formula, symmetry, functional, remark, result
wurtzite indium mononitride, -, r2SCAN with spin–orbit coupling, "The undoped crystal's own electrons and holes change the coefficient by 10 μV/K or more up to 10¹⁹ per cm³ at 300 K, up to 10²⁰ at 600 K and up to 10²⁰ at 900 K, and the second set's often at heavier doping and lower temperature too. Those values, of which some even have their sign reversed, hang on the gap, and on giving electrons and holes the same relaxation time. r2SCAN usually makes a gap too narrow. HSE06 gives these bands a gap of 0.68 eV", "σa/τ (undoped, 300 K) 0.33 ×10¹⁸ per Ω m s; σa/τ (undoped, 600 K) 1.2 ×10¹⁸ per Ω m s; σa/τ (undoped, 900 K) 2.5 ×10¹⁸ per Ω m s; conductivity-to-relaxation-time ratio (undoped, c direction, 300 K) 0.32 ×10¹⁸ per Ω m s; conductivity-to-relaxation-time ratio (undoped, c direction, 600 K) 1.3 ×10¹⁸ per Ω m s; conductivity-to-relaxation-time ratio (undoped, c direction, 900 K) 2.6 ×10¹⁸ per Ω m s"
metatelluric acid, "Pc, no. 7", r2SCAN+rVV10, -, DOS effective mass m*_DOS (holes) 2.6 m₀; effective density of states for holes at T = 300 K 1.1e+20 cm^-3; energy separation between the two highest valence bands 0.47 eV
C7Cl5N, Pc, PET-MAD-S 1.6+D3(BJ) (machine-learned potential), -, formation energy 0.07 eV atom⁻¹
ordered Ta0.5Nb0.5Ru2Pt, "I4/mmm, no. 139", DFT-r2SCAN, -, "ρ_calc 15.02 g/cc; average nearest-neighbor distance 2.746 angstrom; lattice parameter a 5.538 angstrom; unit-cell parameter c 7.699 angstrom; ⟨dNN⟩ (Pt site, 12-fold coordination) 2.753 angstrom"